Calculated properties

## monoclinic Cu₂O₃S [#14], (010) biaxial strain, ε = -0.8%
r²SCAN results
lattice parameter a: 4.207 angstrom
length of lattice vector b: 7.336 angstrom
cell parameter along the c axis: 9.403 angstrom
calculated density: 5.065 g/cc
average distance from each atom to its closest neighbor: 1.709 angstrom
minimum first-shell distance around S: 1.520 angstrom

## hexagonal NiYZn₄ [#187], Li_Zn (6-fold site), 1 in every 24 substituted
r²SCAN results
lattice parameter a: 5.123 angstrom
cell parameter along the c axis: 4.154 angstrom
average distance from the dopant site to its 6 nearest neighbors: 2.552 angstrom
relative variation of the volume per atom: -0.070 %

## LiHg2TlTe4 [Fmm2]
PBEsol results
lattice parameter a: 9.159 angstrom
length of lattice vector b: 9.160 angstrom
cell parameter along the c axis: 12.95 angstrom
calculated density: 6.866 g/cc
average distance from each atom to its closest neighbor: 2.762 angstrom

## tetragonal Ag₄Au₅ [#139]
r²SCAN results
lattice parameter a: 8.764 angstrom
cell parameter along the c axis: 4.075 angstrom
calculated density: 15.03 g/cc
average distance from each atom to its closest neighbor: 2.892 angstrom
smallest interatomic separation: 2.886 angstrom

## CaAuInGa [C2/m], at 1.5 GPa
r²SCAN results
lattice parameter a: 10.46 angstrom
length of lattice vector b: 4.502 angstrom
cell parameter along the c axis: 7.187 angstrom
calculated density: 8.281 g/cc
average distance from each atom to its closest neighbor: 2.795 angstrom
minimum first-shell distance around Ga: 2.657 angstrom

## YSc2S3 [P-3m1], -3% uniaxial strain along [11-20]
r²SCAN results
lattice parameter a: 3.753 angstrom
cell parameter along the c axis: 9.354 angstrom
calculated density: 4.080 g/cc
average distance from each atom to its closest neighbor: 2.624 angstrom
minimum first-shell distance around S: 2.600 angstrom
maximum distance from S to its first-shell neighbors: 2.743 angstrom

## VReSe4 [Cm], at 4 GPa
r2SCAN+D3(BJ) results
lattice parameter a: 12.42 angstrom
length of lattice vector b: 3.214 angstrom
cell parameter along the c axis: 5.765 angstrom
calculated density: 8.180 g/cc
average distance from each atom to its closest neighbor: 2.464 angstrom

## monoclinic ordered Hg₀.₄Zn₀.₆Te [#8], Ga_Hg (site 1 of 2), 1 in every 6 substituted
r²SCAN results
lattice parameter a: 7.713 angstrom
length of lattice vector b: 4.443 angstrom
cell parameter along the c axis: 18.37 angstrom
average distance from the dopant site to its 4 nearest neighbors: 2.707 angstrom
relative variation of the volume per atom: -0.134 %

## NiGaAlO4 [Imma]
r²SCAN results
remark: not the ground state
lattice parameter a: 5.696 angstrom
length of lattice vector b: 5.791 angstrom
cell parameter along the c axis: 8.173 angstrom

## Ga3Al3P2As4 [Pmm2], Ge substituting for Ga (next to 3 As and 1 P), 1 in 6
r²SCAN results
lattice parameter a: 3.971 angstrom
cell parameter along the c axis: 5.602 angstrom
average distance from the dopant site to its 4 nearest neighbors: 2.502 angstrom
relative variation of the volume per atom: 0.982 %

## monoclinic H₃PS₄ [#8]
r2SCAN+D3(BJ) results
lattice parameter a: 6.737 angstrom
cell parameter along the c axis: 5.229 angstrom
calculated density: 1.695 g/cc
average distance from each atom to its closest neighbor: 1.510 angstrom
conventional-cell β: 118.2 deg

## monoclinic CuF₅Hg [#12], Cd_Hg, 1 in every 4 substituted
r²SCAN results
lattice parameter a: 7.533 angstrom
length of lattice vector b: 8.017 angstrom
cell parameter along the c axis: 3.784 angstrom
average distance from the dopant site to its 6 nearest neighbors: 2.226 angstrom
relative variation of the volume per atom: -1.144 %

## hexagonal Ge₃La₅ [#193]
r2SCAN+rVV10 results
lattice parameter a: 9.003 angstrom
cell parameter along the c axis: 6.887 angstrom
expt.: a = 8.96, c = 6.8 Å (hexagonal)

## triclinic C₈H₁₂O₄ [#2]
HSE06+D3 results
lattice parameter a: 5.669 angstrom
length of lattice vector b: 5.981 angstrom
cell parameter along the c axis: 6.242 angstrom
calculated density: 1.490 g/cc
average distance from each atom to its closest neighbor: 1.118 angstrom

## K2FeGeTe4 [I-42m], Cr substituting for Fe, 1 in 4
r²SCAN results
lattice parameter a: 8.592 angstrom
cell parameter along the c axis: 7.133 angstrom
relative variation of the volume per atom: 0.074 %

## rhombohedral ordered GeS₀.₂₅Se₀.₂₅Te₀.₅ [#160], 3 GPa
r²SCAN results
lattice parameter a: 3.983 angstrom
cell parameter along the c axis: 40.52 angstrom
calculated density: 5.877 g/cc
average distance from each atom to its closest neighbor: 2.688 angstrom
minimum first-shell distance around Ge: 2.572 angstrom
maximum distance from Ge to its first-shell neighbors: 3.122 angstrom